Computed values

[r2SCAN+rVV10] Fr4PoS in P4/mmm: volume of the unit cell (6 atoms) = 328.5 Å³
[EAM (force field)] Pd5Pt in P4/mmm: unit cell volume = 88.18 Å³, number of atoms in the cell = 6
[r2SCANh] Pb₄ZrTi₃O₁₂ in I4mm: unit cell volume (40 atoms) = 534.0 Å³, volume per atom = 13.35 Å³
[DFT (r2SCAN)] W4MoCr5 in P4/mmm: unit cell volume = 136.2 Å³, number of formula units Z = 1
[DFT-PBE] Fe₂CoPt in Amm2: unit cell volume = 306.3 Å³, number of formula units Z = 6
[r2SCAN+rVV10] CaPbZr₂O₆ in Imm2: unit cell volume = 270.1 Å³, number of atoms in the cell = 20
[DFT (r2SCAN)] SrPt₃P in I4mm: volume of the unit cell (Z = 2) = 182.9 Å³
[hybrid DFT (HSE06)] wurtzite AlN in P6₃mc: conventional cell volume = 41.48 Å³, number of formula units Z = 2
[DFT-PBEsol] Dy₅Sc₃Ir₂In₂ in F4̄3m: unit cell volume = 2302 Å³, number of atoms in the cell = 96
[DFT-PBEsol] Be₂CdZnTe₄ in Cm: cell volume = 418.1 Å³, number of formula units Z = 2
[DFT (r2SCAN)] Bi₂Rh₂O₇ pyrochlore: unit cell volume (88 atoms) = 1085 Å³
[LDA+U] Y₂Ni₂O₇ in Fd3̄m: conventional cell volume = 893.9 Å³, number of formula units Z = 8
[PET-OMat-S (machine-learned potential)] W2AgPt in Pmm2: cell volume = 63.96 Å³, number of formula units Z = 1
[DFT (r2SCAN)] Y2Pd2Cu in Immm: unit cell volume (10 atoms) = 201.4 Å³
[hybrid DFT (HSE06)] AmCl₃ in P6₃/m: cell volume (Z = 2) = 201.8 Å³
[r2SCAN+D3(BJ)] CdZn3Se4 in P-43m: volume of the conventional unit cell = 190.2 Å³, number of formula units Z = 1